Compound; Space group; System; Theory; Result
CaGa2Sb2O7; R32; (0001) surface; r2SCAN; specific surface energy 0.74 J/m2
YSc6InN8; Cmmm; -; PET-MAD-S 1.6 (machine-learned potential); lowest zone-center optical phonon frequency (negative if imaginary) 133.3 cm⁻¹
Sc₃InAl intermetallic; Cmcm; -; r2SCAN; "plasma energy 2.94 eV; rms Fermi velocity ⟨v_F²⟩^(1/2) 3.30 ×10⁵ m/s; ρ0 × λ 20.5 ×10⁻¹⁶ Ω m²; lowest Drude plasma frequency 2.45 eV; maximum plasma energy ħω_p 3.19 eV; ρλ product along the best axis 18.1 ×10⁻¹⁶ Ω m²"
K₂SbBr₅; C2; -; r2SCAN+rVV10; VB1–VB2 splitting 0.72 eV